At the PET-OMat-S (machine-learned potential) level, trigonal AlWN2 (P3m1) (remark: without LO-TO splitting) shows a top zone-centre optical mode of 759 cm^-1. According to PBE+SOC, alpha-hafnium (+3% shear strain between [0001] and [11-20]) has a near-Fermi-level density of states (DOS, window half-width ≈ 0.2 eV) of 0.812 states/eV per atom and an avg. Fermi velocity v_F of 3.703 10⁵ m/s. According to r2SCAN+rVV10, orthorhombic CuYBaSe3 (Cmcm) (gap: HSE06, wavelength: 589, thickness: 500) has a calculated Kane energy at the minimum direct band gap of 0.00 eV. At the HSE06, with the vacuum from r2SCAN+rVV10 level, the (110) orthorhombic UTeO6 surface (Cmcm) shows a surface ionization potential from the HSE06 hybrid functional of 7.16 eV and a HSE06 electron affinity of the most stable surface of 3.77 eV. According to DFT-r2SCAN, orthorhombic Ga4LuYb (Pmmn) has a B_0 of 69 GPa. According to DD-r2SCANH with spin-orbit coupling, RbSbSe2 (C2/c) has a calculated bandgap energy of 2.40 eV. According to DFT-PBE, tetragonal BeZnCuBS4 (I-4) (no spin) has a formation energy of -0.64 eV atom⁻¹. At the DFT-PBE level, rhombohedral TbCsS2 (R-3m) (remark: 4f levels left out) shows a calculated direct gap E_g^dir of 2.65 eV. At the DFT-r2SCAN level, half-Heusler SnIrTi shows a mass per unit volume of 10.14 g/cc, a cohesive energy per atom of 5.69 eV atom⁻¹ and a DOS at E_F of 0.86 per eV per atom. According to PET-OMAD-S (machine-learned potential), LiAlTe2 (I-42d) has a mean atomic volume of 29.4 Å³/atom. According to DFT-r2SCAN, monoclinic NbS2Br2 (C2/m) has an electron effective mass of 1.27 m_0. According to r2SCAN+D3(BJ), a freestanding sheet of monoclinic ordered Hf0.8Zr0.2Se2 (C2/m) (2 layers) has an energy of cleavage of 0.35 J m-2. At the DFT-PBEsol level, NaBa2NCl2 (P-3m1) shows a mass per unit volume of 4.20 g/cc. According to r2SCAN+U, triclinic Mo2FeMgO8 (P1) has a mass per unit volume of 5.01 g/cc and an energy above the lowest-energy combination of other phases of 1 meV per atom. At the r2SCAN, of the electrons alone, at long wavelengths level, monoclinic GeSi2O6 (P21/c) shows an index of refraction (n) of 1.594 and a n_max − n_min of 0.009. At the DFT-r2SCAN level, rhombohedral barium hexafluoroplatinate (R-3) shows an average sound velocity v_m of 2.22 km s⁻¹, a longitudinal sound velocity along the fastest direction of 4.23 km s⁻¹, a slowest speed of sound in any crystal direction of 1.75 km s⁻¹, a longitudinal acoustic impedance of the polycrystalline aggregate of 22.9 MRayl and an amorphous limit of the lattice thermal conductivity at room temperature from the Cahill model of 0.68 W/mK.